Calculated properties

1. Hf$_4$RuN$_4$ (I4/m): PBEsol+DMFT linear specific heat coefficient γ 20.115 mJ/(mol K²)
2. Ta3VCr2Co2 (I4mm): PBEsol+DMFT linear specific heat coefficient γ 22.496 mJ/(mol K²)
3. RuNiZnGa (F$\bar{4}$3m): PBEsol+DMFT linear specific heat coefficient γ 4.616 mJ/(mol K²)
4. VC (Cmcm): PBEsol+DMFT linear specific heat coefficient γ 2.862 mJ/(mol K²) [experiment: VC (Fm-3m): Sommerfeld coefficient 3.14 mJ/(mol K²) (nearly stoichiometric composition)]
5. MgHfNi2 (Cmmm): PBEsol+DMFT linear specific heat coefficient γ 6.936 mJ/(mol K²)
6. PdAlTe4 (C2/m): PBEsol+DMFT linear specific heat coefficient γ 6.006 mJ/(mol K²)
7. Z-phase TaCrN (P4/nmm), +1% biaxial strain in the (100) plane: PBEsol+DMFT linear specific heat coefficient γ 2.718 mJ/(mol K²)
8. HfZr$_2$Co$_3$(10$\bar{1}$0) surface (P$\bar{3}$m1), 3.8 Å film: PBEsol+DMFT linear specific heat coefficient γ 13.548 mJ/(mol K²)
9. Ti$_4$MoC$_4$ (I4/m): PBEsol+DMFT linear specific heat coefficient γ 10.224 mJ/(mol K²)
10. Mo$_2$WAl$_3$O$_{12}$ (C2/m): PBEsol+DMFT linear specific heat coefficient γ 25.54 mJ/(mol K²)
11. Ti$_2$NbZn$_3$ (P4/mmm): PBEsol+DMFT linear specific heat coefficient γ 21.150 mJ/(mol K²)
12. Cs2NbVS4 (P-6m2): PBEsol+DMFT linear specific heat coefficient γ 2.744 mJ/(mol K²)